First-principles data

Formula  Symmetry  System  Theory  Result  lab value
BaOs2P2  I4/mmm  -  r2SCAN  Os–P nearest-neighbor distance 2.33 Å; Ba–P nearest-neighbor distance 3.45 Å  -
orthorhombic AgInSnS4  #74  -  r2SCAN  total magnetic moment per atom 0.00 μB per atom  -
orthorhombic Cs3TaO2S2  #44  at 0.5 GPa  r2SCAN  lowest zone-centre optic mode frequency (negative when imaginary) -72.25 cm⁻¹; one-third of the trace of the high-frequency dielectric tensor 2.997; long-wavelength index of refraction (isotropic average) 1.731  -
C8H10CoN4O6S2  P-1  -  r2SCAN+rVV10  second-order elastic constant C44 22.8 GPa; second-order elastic constant C55 17.7 GPa; second-order elastic constant C66 26.7 GPa; second-order elastic constant C14 0.0 GPa; second-order elastic constant C15 -7.6 GPa; second-order elastic constant C16 -24.6 GPa  -
rhombohedral LaFeSi2 (11-20)  #166  7.8-Å-thick slab  PBEsol+DMFT  largest long-lived d-shell local moment in the paramagnetic state 1.563 μ_B; largest instantaneous d-shell moment m_inst 2.160 μ_B; mass enhancement m*/m 2.308  -
rhombohedral Rb3K2CuSb2  #166  -  r2SCAN+rVV10 shifted to the HSE06 gap  computed absorption onset energy minus bandgap 0.64 eV; direct optical absorption onset E_onset at 10 μm⁻¹ 2.46 eV; optical absorption coefficient for vertical transitions at a wavelength of 589 nm 0.71 per μm; photovoltaic efficiency limit of a 0.5 μm film from direct optical transitions 15.0 %  -
C6H8O3  P21/c  -  r2SCAN+rVV10  H–O nearest-neighbor distance 1.00 Å; C–H nearest-neighbor distance 1.09 Å; C–O nearest-neighbor distance 1.22 Å  -
titanium dioxide (112) [I4_1/amd]/tetragonal zinc germanium arsenide (100) interface  -  -  r2SCAN+rVV10  W_sep 0.608 J/m²; shortest interfacial contact distance 1.81 Å; potential step due to the interface dipole 0.875 eV  -
triclinic HfZrVTe4Se2  #1  -  HSE06+D3(BJ)  total magnetic moment per atom 0.17 μB per atom  -
BaSiO3  R-3m  -1.2% biaxial strain in the (11-20) plane  PBEsol  lowest zone-centre optic mode frequency (negative when imaginary) 112.9 cm⁻¹; one-third of the trace of the high-frequency dielectric tensor 3.986; long-wavelength index of refraction (isotropic average) 1.996  unstrained BaSiO3 (P212121): refractive index 1.67
hexagonal SrAu3Ga2  #191  -  PET-OMAD-S (machine-learned potential)  G_Hill 27.27 GPa; Hill-averaged Young's modulus 73.81 GPa; C11 107.5 GPa; C12 55.85 GPa; C13 74.34 GPa; C33 158.4 GPa  -
β-Ga2O3  C2/m  Li on Ga's site next to a vacancy of O  r2SCAN  binding energy (positive if bound) for (Li(Ga)–V(O))•• formed from Li(Ga)× + V(O)•• 1.24 eV; binding energy (positive if bound) for (Li(Ga)–V(O))• formed from Li(Ga)′ + V(O)•• 1.93 eV; binding energy (positive if bound) for (Li(Ga)–V(O))× formed from Li(Ga)′′ + V(O)•• 2.53 eV; binding energy (positive if bound) for (Li(Ga)–V(O))′′ formed from Li(Ga)′′ + V(O)× 0.91 eV  -